{"formula": "orthorhombic calcium magnesium tungsten nitride (CaMg2WN4)", "sg": "Pmn21", "xc": "r²SCAN", "remark": "signs depend on the cell's orientation", "ionic contribution to the electro-optic coefficient r13 [pm/V]": -0.29, "ionic contribution to the electro-optic coefficient r51 [pm/V]": -0.07, "ionic contribution to the electro-optic coefficient r33 [pm/V]": 0.10, "ionic contribution to the electro-optic coefficient r42 [pm/V]": 0.01, "ionic contribution to the electro-optic coefficient r23 [pm/V]": 0.06}
{"formula": "orthorhombic Zn2TiON2", "sg": "Cmc21", "xc": "r²SCAN", "remark": "signs depend on the cell's orientation", "ionic contribution to the electro-optic coefficient r33 [pm/V]": -1.66, "ionic contribution to the electro-optic coefficient r51 [pm/V]": 0.67, "ionic contribution to the electro-optic coefficient r13 [pm/V]": 0.48, "ionic contribution to the electro-optic coefficient r42 [pm/V]": 0.82, "ionic contribution to the electro-optic coefficient r23 [pm/V]": 0.28}
{"formula": "BaSrW2O8", "sg": "I-4m2", "xc": "r²SCAN", "remark": "signs depend on the cell's orientation", "ionic contribution to the electro-optic coefficient r13 [pm/V]": 0.35, "ionic contribution to the electro-optic coefficient r51 [pm/V]": -0.19}
{"formula": "tetragonal Ba4SbAsO", "sg": "I4mm", "xc": "r2SCAN and r2SCAN+rVV10", "remark": "signs depend on the cell's orientation", "ionic contribution to the electro-optic coefficient r33 [pm/V]": -2.84, "ionic contribution to the electro-optic coefficient r51 [pm/V]": 3.22, "ionic contribution to the electro-optic coefficient r13 [pm/V]": 1.97}
{"formula": "orthorhombic calcium zirconium fluoride (Ca5Zr3F22)", "sg": "P21212", "xc": "r²SCAN", "remark": "signs depend on the cell's orientation", "ionic contribution to the electro-optic coefficient r52 [pm/V]": 0.23, "ionic contribution to the electro-optic coefficient r63 [pm/V]": -0.18, "ionic contribution to the electro-optic coefficient r41 [pm/V]": 0.00}
{"formula": "tetragonal ordered Ba0.25Sr2.75AlO4F", "sg": "P422", "xc": "r²SCAN", "remark": "signs depend on the cell's orientation", "ionic contribution to the electro-optic coefficient r41 [pm/V]": 0.19}
{"formula": "tetragonal CdMoTeO6", "sg": "P-421m", "xc": "r2SCAN and r2SCAN+rVV10", "remark": "signs depend on the cell's orientation", "ionic contribution to the electro-optic coefficient r41 [pm/V]": -3.55, "ionic contribution to the electro-optic coefficient r63 [pm/V]": -1.13}
{"formula": "3C-SiC", "xc": "r²SCAN", "remark": "signs depend on the cell's orientation", "ionic contribution to the electro-optic coefficient r41 [pm/V]": 0.41}
{"formula": "Sr3Ga3Ge2TaO14", "sg": "P321", "xc": "r²SCAN", "remark": "signs depend on the cell's orientation", "ionic contribution to the electro-optic coefficient r11 [pm/V]": 0.28, "ionic contribution to the electro-optic coefficient r41 [pm/V]": 0.25}
{"formula": "MgIn2GeN4", "sg": "I-42m", "xc": "r²SCAN", "remark": "signs depend on the cell's orientation", "ionic contribution to the electro-optic coefficient r63 [pm/V]": -1.28, "ionic contribution to the electro-optic coefficient r41 [pm/V]": -0.86}
{"formula": "HfZrO4", "sg": "I41md", "xc": "r²SCAN", "remark": "signs depend on the cell's orientation", "ionic contribution to the electro-optic coefficient r51 [pm/V]": -0.06, "ionic contribution to the electro-optic coefficient r33 [pm/V]": -0.01, "ionic contribution to the electro-optic coefficient r13 [pm/V]": 0.01}
{"formula": "chalcopyrite ZnSiAs2", "xc": "r²SCAN", "remark": "signs depend on the cell's orientation", "ionic contribution to the electro-optic coefficient r63 [pm/V]": 0.38, "ionic contribution to the electro-optic coefficient r41 [pm/V]": 0.44}
{"formula": "CuBSeS", "sg": "Cc", "xc": "r²SCAN", "remark": "signs depend on the cell's orientation", "ionic contribution to the electro-optic coefficient r51 [pm/V]": 0.14, "ionic contribution to the electro-optic coefficient r42 [pm/V]": -0.14, "ionic contribution to the electro-optic coefficient r11 [pm/V]": -0.38, "ionic contribution to the electro-optic coefficient r23 [pm/V]": 0.26, "ionic contribution to the electro-optic coefficient r13 [pm/V]": -0.29, "ionic contribution to the electro-optic coefficient r62 [pm/V]": -0.04}
{"formula": "cubic TiCoBi intermetallic", "sg": "F-43m", "xc": "r²SCAN", "remark": "signs depend on the cell's orientation", "ionic contribution to the electro-optic coefficient r41 [pm/V]": -1.22}
{"formula": "orthorhombic Ag3VSe2S2", "sg": "Cmm2", "xc": "r2SCAN and r2SCAN+rVV10", "remark": "signs depend on the cell's orientation", "ionic contribution to the electro-optic coefficient r33 [pm/V]": -0.20, "ionic contribution to the electro-optic coefficient r13 [pm/V]": 0.48, "ionic contribution to the electro-optic coefficient r51 [pm/V]": -0.10, "ionic contribution to the electro-optic coefficient r23 [pm/V]": 0.00, "ionic contribution to the electro-optic coefficient r42 [pm/V]": -0.18}
{"formula": "trigonal SrB12H12", "sg": "P31c", "xc": "r²SCAN", "remark": "signs depend on the cell's orientation", "ionic contribution to the electro-optic coefficient r33 [pm/V]": -1.68, "ionic contribution to the electro-optic coefficient r51 [pm/V]": 1.15, "ionic contribution to the electro-optic coefficient r13 [pm/V]": 0.96, "ionic contribution to the electro-optic coefficient r11 [pm/V]": 0.03}
{"formula": "Sr2YAlS5", "sg": "Cmc21", "xc": "r²SCAN", "remark": "signs depend on the cell's orientation", "ionic contribution to the electro-optic coefficient r23 [pm/V]": -0.76, "ionic contribution to the electro-optic coefficient r42 [pm/V]": -0.63, "ionic contribution to the electro-optic coefficient r33 [pm/V]": -0.51, "ionic contribution to the electro-optic coefficient r51 [pm/V]": 0.02, "ionic contribution to the electro-optic coefficient r13 [pm/V]": 0.00}
{"formula": "monoclinic KLiSi2O5", "sg": "P21", "xc": "r²SCAN", "remark": "signs depend on the cell's orientation", "ionic contribution to the electro-optic coefficient r61 [pm/V]": -0.30, "ionic contribution to the electro-optic coefficient r52 [pm/V]": 0.36, "ionic contribution to the electro-optic coefficient r12 [pm/V]": -0.24, "ionic contribution to the electro-optic coefficient r22 [pm/V]": -0.48, "ionic contribution to the electro-optic coefficient r32 [pm/V]": -0.26, "ionic contribution to the electro-optic coefficient r63 [pm/V]": 0.28}
{"formula": "Ga3Al2P3S3", "sg": "Pmm2", "xc": "r²SCAN", "remark": "signs depend on the cell's orientation", "ionic contribution to the electro-optic coefficient r51 [pm/V]": -0.19, "ionic contribution to the electro-optic coefficient r13 [pm/V]": -0.24, "ionic contribution to the electro-optic coefficient r23 [pm/V]": 0.47, "ionic contribution to the electro-optic coefficient r42 [pm/V]": 0.51, "ionic contribution to the electro-optic coefficient r33 [pm/V]": 0.08}
{"formula": "monoclinic Mg2VO3(PO4)", "sg": "Cm", "xc": "r²SCAN", "remark": "signs depend on the cell's orientation", "ionic contribution to the electro-optic coefficient r11 [pm/V]": -0.75, "ionic contribution to the electro-optic coefficient r13 [pm/V]": 1.10, "ionic contribution to the electro-optic coefficient r51 [pm/V]": 0.30, "ionic contribution to the electro-optic coefficient r31 [pm/V]": 1.52, "ionic contribution to the electro-optic coefficient r33 [pm/V]": 0.02, "ionic contribution to the electro-optic coefficient r21 [pm/V]": 1.22}
{"formula": "rhombohedral ordered ZnSe0.5S0.5", "sg": "R3m", "xc": "r²SCAN", "remark": "signs depend on the cell's orientation", "ionic contribution to the electro-optic coefficient r33 [pm/V]": -0.34, "ionic contribution to the electro-optic coefficient r22 [pm/V]": 0.30, "ionic contribution to the electro-optic coefficient r51 [pm/V]": 0.21, "ionic contribution to the electro-optic coefficient r13 [pm/V]": 0.21}
{"formula": "tetragonal zinc indium aluminum selenide (ZnInAlSe4)", "sg": "I-4", "xc": "r2SCAN and r2SCAN+rVV10", "remark": "signs depend on the cell's orientation", "ionic contribution to the electro-optic coefficient r63 [pm/V]": -1.03, "ionic contribution to the electro-optic coefficient r41 [pm/V]": -0.13, "ionic contribution to the electro-optic coefficient r51 [pm/V]": 0.03, "ionic contribution to the electro-optic coefficient r13 [pm/V]": -0.04}
{"formula": "monoclinic IrSiS", "sg": "P21", "xc": "r²SCAN", "remark": "signs depend on the cell's orientation", "ionic contribution to the electro-optic coefficient r22 [pm/V]": -0.28, "ionic contribution to the electro-optic coefficient r61 [pm/V]": -0.11, "ionic contribution to the electro-optic coefficient r12 [pm/V]": 0.10, "ionic contribution to the electro-optic coefficient r43 [pm/V]": -0.21, "ionic contribution to the electro-optic coefficient r63 [pm/V]": -0.08, "ionic contribution to the electro-optic coefficient r32 [pm/V]": 0.01}
{"formula": "cubic ordered Mg0.75Cd0.25S", "sg": "P-43m", "xc": "r²SCAN", "remark": "signs depend on the cell's orientation", "ionic contribution to the electro-optic coefficient r41 [pm/V]": 0.03}